Simulation summary

crystal; space group; case; experimental value; method; remark; result
fluorite CdF2; Fm-3m; -; formation enthalpy -690 kJ/mol (298 K); DFT-r2SCAN; -; heat of formation -2.50 eV per atom
NaLaTi₂O₆ (sodium lanthanum titanate); R3; -; -; DFT-r2SCAN; -; "electron effective mass in the ab plane 1.2 m_e; electron effective mass along [001] 1.0 m_e"
Pt12Al3Sb; P4/mmm; -; -; DFT-r2SCAN; -; "CIELAB lightness L* 83; CIELAB a* 0.00; b* (CIELAB color) 0.00; chroma (C*_ab) 0.00"
Cd4OS3; Pmn21; -; -; DFT-r2SCAN; -; "dω_max/dP 9.4 cm-1/GPa; Grüneisen parameter of the highest-frequency mode 1.61; lowest mode Grüneisen parameter γ_i, excluding modes below 50 cm-1 -2.1; bulk modulus 70 GPa"
Na₂ScSbTe₄; P2/m; -; -; DFT-PBEsol; -; bulk elastic modulus 33 GPa
NiRh5Pt4; P4/mmm; -; -; r²SCAN + SOC; -; "magnetic anisotropy constant K 1.63 MJ/m³; magnetic anisotropy energy (MAE) 0.29 meV per magnetic atom; spin-only saturation magnetization μ₀M_s 0.10 T"
wolframite-type magnesium tungstate; P2/c; -; -; PBE+U; -; "rigidity modulus μ of the isotropic aggregate 62.3 GPa; polycrystalline elastic modulus E 162 GPa; Poisson coefficient ν in the isotropic approximation 0.298; second-order elastic constant C11 210 GPa; second-order elastic constant C12 88.8 GPa; second-order elastic constant C13 91.9 GPa"
InN(101̄0)/AgCl(100) stack; -; -; -; r²SCAN+rVV10; -; "ideal work of separation 1.07 J/m2; minimum distance across the interface d_min 2.21 Å; interfacial dipole -0.0280 eV"
RbTbTe₂; R3̄m; -; -; r²SCAN+rVV10; -; "n-type DOS effective mass 1.3 m_e; effective DOS N_c (T = 300 K) 3.8e+19 cm^-3; energy separation to the next conduction band 1.95 eV; hole effective mass 0.52 m_e; m_h* (DOS) 1.0 m_e; effective density of states at the valence band edge at 300 K 2.7e+19 cm^-3"
La2Y3LiS8; P1; -; -; DFT-r2SCAN; -; heat of formation -2.34 eV per atom
CaSnN₂; I4̄2d; -; -; DFT-r2SCAN; -; "calcium electric field gradient (V_zz) 5.51 ×10²¹ V/m²; asymmetry parameter of the electric field gradient at Ca 0.00; Ca quadrupolar coupling constant C_Q (absolute value) 5.43 MHz; highest NQR transition frequency for Ca 1.16 MHz; tin electric field gradient (V_zz) 8.17 ×10²¹ V/m²; asymmetry parameter of the electric field gradient at Sn 0.00"
Cs2PbF6; P-3m1; at 6 GPa; -; DFT-PBEsol; -; "lowest q = 0 optical phonon frequency ν_opt (minus sign if imaginary) 83.71 cm⁻¹; average electronic part of the relative permittivity 2.779; n_avg (long-wavelength limit, mean over directions) 1.667; signed birefringence (n_ε − n_ω) -0.023"
FeCr₂Se₄ (110); C2/m; 10.2 Å film; -; PBEsol+SOC; -; electron work function 4.80 eV
Zr₂Pd₂InSb; I4̄2d; -; -; DFT-r2SCAN; -; "Fröhlich electron-phonon coupling parameter for holes 0.220; hole polaron binding energy 5.7 meV; m_pol (holes) 1.1 m_e; mean polar LO phonon energy 26 meV"
Rb₂Li₂TiS₄; P4₂/mcm; -; -; r²SCAN + SOC; -; "hole-band spin splitting 0.00 meV; valence-band spin-splitting coefficient α 0.00 eV Å; spin-splitting energy ΔE (CB) 0.00 meV; conduction band spin splitting parameter α_c 0.00 eV Å"
ScTi₂N₃; P3̄m1; double counting: following, bands: r2scan, kelvin: 600, wavelength: 5000; -; r²SCAN+DMFT at 600 K with no U on the anions, paramagnetic, from the conductivity under 0.5 eV; -; DMFT plasma energy from the partial conductivity sum rule with a cutoff of 0.5 eV 5.40 eV
C₁₄H₄Te₁₂; P1̄; at 1.5 GPa; -; DFT (LDA); -; calculated bandgap energy 0.00 eV
MoPd₆Al; P4/mmm; -; -; rev-vdW-DF2; doubtful: it includes the strain energy of another functional's geometry; heat of formation -0.34 eV per atom
Rb₃BaMg₂H₉; P3̄m1; -; -; DFT-r2SCAN; -; "basal-plane hole effective mass 0.86 m_e; hole mass parallel to the c-axis 1.0 m_e"
CsCr₅S₈; C2/m; -; -; DFT-r2SCAN; -; net spin moment 0.00 μB per atom
antifluorite potassium telluride; -; -; -; DFT-r2SCAN; -; calculated bandgap energy 2.59 eV
Ca₃Pt₇Al₂; C2/m; -; -; DFT-PBEsol; -; N(E) within ~0.4 eV of E_F 0.438 states/eV per atom
Pt(001)/LiYF₄(112) interface; -; -; -; r²SCAN+rVV10 with HSE06 band edges; -; Schottky barrier Φ_n 5.11 eV
La2CuSn3; Cm; -; -; DFT-r2SCAN; -; "μ_0M 0.014 T; spin polarization at E_F -9 %"
BaSr3Zn3; R-3m; -; -; DFT-r2SCAN; -; "intraband plasma frequency 1.83 eV; RMS Fermi velocity 2.52 ×10⁵ m/s; ρ·λ 40.8 ×10⁻¹⁶ Ω m²; smallest principal plasma frequency 1.76 eV; max. plasma freq. 1.87 eV; product of resistivity and electron mean free path along the most favourable axis 39.1 ×10⁻¹⁶ Ω m²"
CaGa₂Se₂Te₂; Cccm; -; -; DFT-HSE06; -; calculated bandgap energy 1.76 eV
MnPt₅Ge; P4/mmm; -; -; DFT-r2SCAN; -; "number of electrons in occupied 3d states per Mn atom 5.5; band center ε_3d − E_F of occupied Mn states -2.81 eV; number of electrons in occupied 5d states per Pt atom 9.0; band center ε_5d − E_F of occupied Pt states -3.24 eV; number of electrons in occupied 4s states per Ge atom 1.4; band center ε_4s − E_F of occupied Ge states -9.83 eV"
Ga₂AlAs₃; I4̄m2; -1% biaxial strain in the (001) plane; -; DFT-PBEsol; -; "lowest q = 0 optical phonon frequency ν_opt (minus sign if imaginary) 69.45 cm⁻¹; directionally averaged lattice thermal conductivity κ_L at 300 K 30.86 W m⁻¹ K⁻¹; basal-plane (⊥ c) lattice thermal conductivity at T = 300 K 33.00 W m⁻¹ K⁻¹; isotropic average of the lattice thermal conductivity tensor at 300 K in the absence of isotopic disorder 31.27 W m⁻¹ K⁻¹"
Co₂FeF₆; P4₂/mnm; -; -; r²SCAN+U; -; "Bader partial charge averaged over Co sites 1.56 e; Bader partial charge averaged over Fe sites 1.61 e; Bader partial charge averaged over F sites -0.79 e"
PtNiAgAl₃; P3m1; -; -; DFT-r2SCAN; -; "a-axis length 2.882 Å; cell parameter along the c axis 12.14 Å; ρ 8.414 g/cc; avg. NN distance r_NN 2.558 Å; shortest interatomic distance 2.444 Å"
Pd₃Au₂In₃; P6₃/mcm; -; -; DFT-r2SCAN; -; "bare Drude plasma energy 5.31 eV; lowest unscreened intraband plasma energy over electric-field directions 5.13 eV; lowest volume plasmon energy E_p 10.65 eV; localised surface plasmon Q factor (−ε_1/ε_2) for 633 nm light 0.93; solar absorptance of an opaque sample 29 %; visible light transmittance of a 10 nm film 37 %"
KAu(NO₃)₄; P2₁/c; -; -; DFT-HSE06; -; calculated bandgap energy 3.89 eV